DFT results

## tellurite (TeO₂), neutral Te vacancy, Te-rich limit
r²SCAN+rVV10 results
formation energy without structural relaxation: 9.35 eV
Δμ_tot: 2 μB

## AgMg₂GaS₄ (I4̄2m), neutral Ga vacancy, Ga-rich limit
r2SCAN results
formation energy without structural relaxation: 6.27 eV
Δμ_tot: 1 μB

## InGa3Sb4 (P-43m), neutral Ga vacancy, Ga-rich
r²SCAN+rVV10 results
formation energy without structural relaxation: 2.66 eV

## sillenite-type Bi₁₂TiO₂₀, neutral Bi vacancy, Bi-rich limit
r2SCAN results
formation energy without structural relaxation: 8.35 eV
Δμ_tot: 1 μB

## Ba2ScO4 (I4/mmm), neutral O vacancy, site 4e at 0 0 0.16, O-rich
r2SCAN results
formation energy without structural relaxation: 1.48 eV
Δμ_tot: -2 μB

## CdO (I4/mcm), neutral Cd vacancy, Cd-rich limit
r2SCAN results
formation energy without structural relaxation: 5.60 eV
Δμ_tot: 0.0 μB

## Ta2Co (I4/mcm), neutral Ta vacancy, Ta-rich
r2SCAN results
formation energy without structural relaxation: 4.20 eV

## wurtzite InAs (P6₃mc), neutral As vacancy, As-rich limit
r²SCAN+rVV10 results
formation energy without structural relaxation: 2.74 eV

## BaSb₃ (C2/m), neutral Ba vacancy, Ba-rich limit
r²SCAN+rVV10 results
formation energy without structural relaxation: 4.11 eV

## Cu₂ZrSn (P6₃/mmc), neutral Cu vacancy, Cu-rich limit
r2SCAN results
formation energy without structural relaxation: 0.44 eV
Δμ_tot: 0.0 μB

## Nb₂CAs MAX phase, neutral C vacancy, C-rich limit
r2SCAN results
formation energy without structural relaxation: 1.87 eV
Δμ_tot: 0.0 μB

## LaMgGa (P-62m), neutral La vacancy, La-rich
r2SCAN results
formation energy without structural relaxation: 3.33 eV

## Zr₈C₅N₃ (R3̄m), neutral Zr vacancy, Wyckoff 6c, x = 0, y = 0, z = 0.25, zirconium-rich
r2SCAN results
formation energy without structural relaxation: 7.02 eV
Δμ_tot: 0.0 μB

## 3R-WS₂ (R3m), neutral W vacancy, W-rich limit
r²SCAN+rVV10 results
formation energy without structural relaxation: 7.09 eV
Δμ_tot: 0.0 μB

## LaNiSn (Pnma), neutral Sn vacancy, Sn-rich limit
r2SCAN results
formation energy without structural relaxation: 3.15 eV
Δμ_tot: 0.0 μB

## YNiO₃ (Pnma), neutral Y vacancy, Y-rich limit
r²SCAN+U results
formation energy without structural relaxation: 14.37 eV
Δμ_tot: -3 μB